| Formula | Symmetry | Functional | Result |
|---|---|---|---|
| Cu13Ge2 | P-1 | r²SCAN | conventional cell volume (15 atoms) 178.8 Å³; volume per atom 11.92 Å³ |
| TaMoN | P4/nmm | r²SCAN | conventional cell volume 74.00 Å³; number of atoms in the cell 6 |
| GdCuHg2Cd12S16 | I-42m | r²SCAN+rVV10 | conventional cell volume 1590 Å³; number of formula units Z 2; volume per atom 24.85 Å³ |
| CsCl-type RhIn | - | GGA-PBE | conventional cell volume 33.79 Å³; number of formula units Z 1 |
| NbCr6SnGe5 | P-6m2 | GGA-PBEsol | conventional cell volume 181.3 Å³; number of formula units Z 1 |
| Ta3NbC4 | P2/c | GGA-PBEsol | conventional cell volume 175.3 Å³; number of formula units Z 2 |
| Hf2VTaSi4 | Pmmm | PET-MAD-S 1.6 (machine-learned potential) | conventional cell volume (Z = 1) 127.3 Å³ |
| ScAlN2 | P3m1 | GGA-PBEsol | conventional cell volume 147.2 Å³; number of atoms in the cell 12 |
| NaCl-type zinc telluride | - | GGA-PBEsol | conventional cell volume 180.7 Å³; number of atoms in the cell 8; volume per atom 22.58 Å³ |
| GaTeI | Pnnm | r²SCAN+D4 | conventional cell volume (Z = 4) 425.9 Å³; volume per atom 35.49 Å³ |
| PbCu2O2 | I4_1/amd | r²SCAN | conventional cell volume (20 atoms) 300.3 Å³; volume per atom 15.01 Å³ |
| IrPtSi2 | Pmn2_1 | GGA-PBEsol | conventional cell volume (Z = 2) 115.7 Å³; volume per atom 14.47 Å³ |
| NaCrBr3 | C2/c | r²SCAN+rVV10 | conventional cell volume 498.6 Å³; number of atoms in the cell 20 |
| WB4 (tungsten tetraboride) | P6_3/mmc | GGA-PBE | conventional cell volume (10 atoms) 83.20 Å³ |
| SrCaAg6 | Pmm2 | GGA-PBEsol | conventional cell volume 174.7 Å³; number of formula units Z 1 |
| Tl3BiCl6 | Fm-3m | MACE-MPA-0+D3(BJ) (machine-learned potential) | conventional cell volume (Z = 4) 1462 Å³; volume per atom 36.55 Å³ |